Computed values

According to r2SCAN+U, Li₃WP₂O₈ (space group C2/m) has a ΔE_f of -2.44 eV per atom.

At the MACE-MPA-0 (machine-learned potential) level, ScZrFeSiGe (space group Cm) shows a ΔE_f of -0.74 eV per atom.

According to r2SCAN+rVV10, the Ag-Cd-In compound Ag₃CdIn₄ (space group R3̄m) has a ΔE_f of 0.02 eV per atom.

At the r²SCAN level, CdAl4As4Se (space group R3m) shows a ΔE_f of -0.64 eV per atom.

According to r²SCAN, GaAg₂GeS₄ (space group I4̄) has a ΔE_f of -0.36 eV per atom.

At the r²SCAN level, Ta9O21(AsO4) (space group I-4) shows a ΔE_f of -2.93 eV per atom.

According to r2SCAN+rVV10, Mo₃Sb₂Te₃ (space group C2/m) has a ΔE_f of -0.14 eV per atom.

At the r2SCAN+rVV10 level, Ag₄TeSe₅ (space group P1̄) shows a ΔE_f of -0.03 eV per atom.

According to r2SCAN+rVV10, C15H15ClN4O4 (space group P-1) has a ΔE_f of -0.14 eV per atom.

According to r2SCAN+rVV10, the thallium yttrium uranium telluride Tl₂Y₂UTe₆ (space group C2/m) has a ΔE_f of -1.15 eV per atom.

According to r²SCAN, PdPt2Sb2 (space group R-3m) has a ΔE_f of -0.42 eV per atom.

According to r²SCAN, the potassium sodium gallium fluoride K₂NaGa₃F₁₂ (space group R3̄m) has a ΔE_f of -2.99 eV per atom.